Calculated properties

DFT (r2SCAN) gives Ti3GeO8 (C222) a unit cell volume (Z = 2) of 268.8 Å³. DFT (r2SCAN) predicts that Sr8ZnGa2 (C2/m) has a unit cell volume (Z = 2) of 856.7 Å³. r2SCAN+rVV10 gives orthorhombic ScTe₅ (No. 63) a unit cell volume (Z = 4) of 808.3 Å³ and a volume per atom of 33.68 Å³. CHGNet 0.3.0+D3(BJ) (machine-learned potential) gives trigonal GaIn₂N₃ (No. 156) a volume of the conventional unit cell of 85.40 Å³, a number of atoms in the cell of 6 and a volume per atom of 14.23 Å³. PET-OMat-S (machine-learned potential) gives orthorhombic Hf₃ZrN₄ (No. 44) a cell volume V (16 atoms) of 189.3 Å³ and a volume per atom of 11.83 Å³. DFT (r2SCAN) gives trigonal Ge₃Sn (No. 156) a unit-cell volume of 103.3 Å³ and a number of formula units Z of 1. r2SCAN-L gives cubic Mg₆WO₈ (No. 225) a volume of the conventional unit cell (60 atoms) of 608.7 Å³ and a volume per atom of 10.15 Å³. DFT (LDA) gives BiSb7Te12 (R3m) a conventional cell volume (hexagonal axes, 60 atoms) of 1870 Å³. HSEsol gives NaTh2P3 (Immm) a cell volume V (Z = 2) of 303.6 Å³. SevenNet-l3i5+D3(BJ) (machine-learned potential) gives pseudobrookite-type Sc₂TiO₅ a volume of the conventional unit cell (32 atoms) of 403.1 Å³. SCAN gives antiperovskite La₃AlC a volume of the unit cell (5 atoms) of 141.0 Å³ and a volume per atom of 28.19 Å³. r2SCAN+rVV10 predicts that orthorhombic Rb₂In₂TeS₃ (No. 42) has a volume of the conventional unit cell (32 atoms) of 943.4 Å³ and a volume per atom of 29.48 Å³. DFT (r2SCAN) predicts that YAuO2 (R-3m) has a unit-cell volume (hexagonal axes) of 198.1 Å³, a number of atoms in the cell of 12 and a volume per atom of 16.51 Å³. DFT-PBEsol predicts that tetragonal Hf₂ZnIn (No. 123) has a cell volume of 76.08 Å³ and a number of formula units Z of 1. DFT (r2SCAN) gives NbBO4 (I41/amd) a volume of the unit cell (Z = 4) of 213.1 Å³ and a volume per atom of 8.880 Å³. DFT-PBEsol predicts that Lu3ScGe4 (Cm) has a unit cell volume (16 atoms) of 319.6 Å³.